DFT results

Within DFT (r2SCAN), Ca2TaTe4 in Immm is found to have a mass density of 5.93 g cm⁻³, an energy relative to competing phases of 301 meV atom⁻¹ and a cohesive energy of 4.01 eV atom⁻¹. tellurium occupying germanium or silicon sites at the interface of silicon grown on (001)-oriented Si0.75Ge0.25 (at a coverage of 1.66 × 10¹⁴ atoms cm⁻²) was studied in DFT (r2SCAN) (remark: the alloy is an ordered stand-in), where its relative energy (Si site in bulk-like Si0.75Ge0.25 vs. main interface site) equals 0.08 eV, its relative energy (Ge site in bulk-like Si0.75Ge0.25 vs. main interface site) equals 0.17 eV, its substitutional impurity energy on the silicon site in the sixth atomic plane of Si0.75Ge0.25, referenced to the principal interface site equals 0.05 eV, its energy relative to the main interface site (Si site, third atomic layer of Si0.75Ge0.25) equals 0.04 eV, its substitutional impurity energy on the germanium site in the second atomic plane of Si0.75Ge0.25, referenced to the principal interface site equals 0.02 eV and its substitutional impurity energy on the silicon site in the second atomic plane of Si0.75Ge0.25, referenced to the principal interface site equals 0.01 eV. Within DFT (r2SCAN), AlGaAg in C2/m is found to have a principal EFG component Vzz at the Al site of -1.31 ×10²¹ V/m², an electric field gradient asymmetry η at the aluminum nucleus of 0.04, an unsigned quadrupole coupling constant (QCC) of Al of 4.66 MHz and a highest Al NQR frequency of 1.40 MHz. Within derived from the RPA on the spins' coupling (on r²SCAN+U's orbitals), MnAs2O6 in P-31m (remark: too small to rank the orders) is found to have an absolute total-energy difference between ferromagnetic order and the most favorable alternative spin ordering in the random-phase approximation of 3 meV per magnetic atom. Within DFT (r2SCAN), AuRb4Cl3 in Cmmm is found to have a lowest optical-branch frequency at the BZ center (negative for an imaginary mode) of 31.31 1/cm, a mean electronic dielectric constant ε∞ of 2.562 and a n_avg (long-wavelength limit, mean over directions) of 1.601. Within DFT (r2SCAN), Al7Ag4 in C2/m is found to have a worst-axis ρ0λ of 13.6 ×10⁻¹⁶ Ω m². Within r²SCAN+rVV10 with HSE06 band edges, Sn(100)/1L Sb2Te3 (remark: this method failed a lab check: a barrier's change between two contacts, against spectra) is found to have an electron injection barrier of -0.111 eV and a hole injection barrier of 0.845 eV. Within r²SCAN+U, monoclinic NbFeO4 in P2/c is found to have a mean-field transition temperature TMF of 68 K, a Weiss temperature θW of -72 K, a magnon bandwidth of 8.2 meV, a highest magnon speed of 5.7 km/s and a lowest magnon velocity of 0.47 km/s. In experiments on it, the Curie-Weiss temperature is -122 K (monoclinic, fit above 60 K, minor α-Fe2O3 impurity, Curie-Weiss fit). VBrCl in P3m1 was studied in r²SCAN+D3(BJ) (remark: not the ground state), where its unit cell dimension a equals 3.711 Å, its unit-cell parameter c equals 5.916 Å, its mass density equals 3.914 g cm⁻³ and its average nearest-neighbor distance equals 2.545 Å. Within r²SCAN+rVV10, C10H9ClN4OS in P-1 is found to have a formation energy relative to the convex hull of 299 meV atom⁻¹, a cohesive energy of 4.85 eV atom⁻¹ and a mass density of 1.65 g cm⁻³. a CuIr2Ba(01-12) slab in R3m (top layer Cu, then BaIr) was studied in DFT (r2SCAN), where its WF equals 3.5 eV. Within PBEsol+DMFT at 600 K with a fixed double counting, TiVN2 in I41/amd (double counting: fixed, bands: pbesol, kelvin: 600) is found to have a magnetic-ion contribution to the states at the poorer edge of the DMFT gap (0 if there is no gap or a wide band sets it) of 0.00 %. Sn2FeZr6 in P-62m was studied in DFT (r2SCAN), where its ΔHf equals -0.4 eV atom⁻¹. C4H2Cl2N2S in P21/c was studied in r²SCAN+rVV10 shifted to the HSE06 gap, where its long-wavelength index of refraction equals 2.02, its high-frequency dielectric constant ε∞ equals 4.09, its refractive index n (λ = 589 nm) equals 2.16, its zero-frequency electronic birefringence Δn(0) equals 0.798, its birefringence (λ = 589 nm) equals 1.040 and its photon energy at which the direct absorption coefficient reaches 1 μm⁻¹ equals 3.45 eV. Within DFT (r2SCAN), Bi2Ba5O10 in Cc is found to have a formation energy relative to the convex hull of 5 meV atom⁻¹, a cohesive energy of 4.76 eV atom⁻¹, a mass density of 6.69 g cm⁻³ and a formation energy per atom including spin-orbit coupling of -2.167 eV atom⁻¹. K4Ni(N3)6·2H2O in P-1 was studied in DFT (r2SCAN), where its per-atom electron population of the occupied K(3p) states equals 6.0, its DOS-weighted average of E − E_VBM over occupied K 3p states equals -12.75 eV, its per-atom electron population of the occupied Ni(3d) states equals 8.3, its DOS-weighted average of E − E_VBM over occupied Ni 3d states equals -1.69 eV, its per-atom electron population of the occupied O(2p) states equals 5.0 and its DOS-weighted average of E − E_VBM over occupied O 2p states equals -5.03 eV. Within DFT (r2SCAN), WRh2Ir in Amm2 is found to have an average partial charge on tungsten by Bader partitioning of 1.20 e, an average partial charge on rhodium by Bader partitioning of -0.31 e and an average partial charge on iridium by Bader partitioning of -0.59 e. Within DFT (r2SCAN), Pd5SbAs in P4/mmm is found to have an unscreened Drude plasma energy of 4.77 eV, a minimum unscreened plasma energy over polarizations of 4.62 eV, a lowest bulk plasmon energy of 19.16 eV, a plasmonic quality factor −ε1/ε2 at 633 nm of 0.13, a total solar absorptance of an opaque surface of 41 % and a T_vis of a 10 nm film of 26 %. An O_{i} center in Mg2OSe in Pmmn (growth conditions giving the lowest defect formation energy) was studied in r²SCAN with HSE06 band edges (remark: further charges may be stable), where its E_f(q = 0, EF = E_VBM) equals 2.06 eV, its E_f(q = -1, EF = E_VBM) equals 4.74 eV and its E_f(q = -2, EF = E_VBM) equals 6.66 eV. Within DFT (r2SCAN), hexagonal PrO3H3 is found to have a B0 of 69 GPa. Interstitial Ge in alpha-Ga4GeO8 in C2/m was studied in hybrid DFT (HSE06) (remark: further charges may be stable), where its (4+/2+) charge transition level above the VBM equals 2.28 eV, its (4+/2+) charge transition level below the CBM equals 2.00 eV, its (2+/0) charge transition level above the VBM equals 3.83 eV and its (2+/0) charge transition level below the CBM equals 0.45 eV. Within r²SCAN+rVV10, C14H13NO4 in Pc is found to have a formation energy relative to the convex hull of 203 meV atom⁻¹, a cohesive energy of 5.09 eV atom⁻¹ and a mass density of 1.48 g cm⁻³. AgCu5Y6 in Cmmm was studied in DFT (r2SCAN), where its worst-axis ρ0λ equals 14.0 ×10⁻¹⁶ Ω m². Within DFT (r2SCAN), NiCu3 in R-3m is found to have a worst-axis ρ0λ of 7.98 ×10⁻¹⁶ Ω m². Mg3ZrTi2Pd6 in Immm was studied in PET-MAD-S 1.6 (machine-learned potential), where its B0 equals 114 GPa. VRbCs2Cl6 in Fm-3m was studied in r²SCAN+U+rVV10, where its principal EFG component Vzz at the Cs site equals 0.39 ×10²¹ V/m², its electric field gradient asymmetry η at the cesium nucleus equals 0.00, its unsigned quadrupole coupling constant (QCC) of Cs equals 0.033 MHz, its highest Cs NQR frequency equals 0.007 MHz, its principal EFG component Vzz at the Rb site equals -0.04 ×10²¹ V/m² and its electric field gradient asymmetry η at the rubidium nucleus equals 0.00. Within DFT (r2SCAN), Sr4GeSi in R-3m is found to have a per-atom electron population of the occupied Ge(4s) states of 1.7, a DOS-weighted average of E − E_VBM over occupied Ge 4s states of -6.94 eV, a per-atom electron population of the occupied Ge(4p) states of 4.5, a DOS-weighted average of E − E_VBM over occupied Ge 4p states of -0.63 eV, a per-atom electron population of the occupied Si(3p) states of 4.5 and a DOS-weighted average of E − E_VBM over occupied Si 3p states of -0.66 eV. Within r²SCAN+rVV10, Ag2CaSiTe4 in I-42m is found to have a principal EFG component Vzz at the Si site of 0.50 ×10²¹ V/m², an electric field gradient asymmetry η at the silicon nucleus of 0.00, a principal EFG component Vzz at the Te site of 42.1 ×10²¹ V/m² and an electric field gradient asymmetry η at the tellurium nucleus of 0.40. HfZr3Sb2As2 in P-6m2 was studied in hybrid DFT (HSE06) (remark: doubtful: it includes the strain energy of another functional's geometry), where its ΔHf equals -1.1 eV atom⁻¹. RhMnPrSi2 in I-4m2 was studied in PBEsol+DMFT at 600 K with a fixed double counting (remark: 4f levels left out; 4f moments left out), where its magnetic-ion contribution to the states at the poorer edge of the DMFT gap (0 if there is no gap or a wide band sets it) equals 0.00 % and its DMFT lasting moment m averaged over the Mn sites equals 2.88 Bohr magnetons. AlSbO4 in Cmcm (lattice parameters set to AlAsO4 values) was studied in PBEsol+D3(BJ), where its calculated energy band gap equals 1.6 eV. Within DFT (r2SCAN), Sn7Ru3 in Im-3m (remark: metallic, and in good metals electrons carry most of the heat) is found to have a Pugh's ratio B/G of 3.53, a longitudinal wave velocity of 4.27 km/s, a transverse elastic wave velocity vt of 1.94 km/s, an average speed of sound of 2.18 km/s, a Debye temperature of 236 K and a minimal lattice thermal conductivity (k_min) of 0.60 W/mK.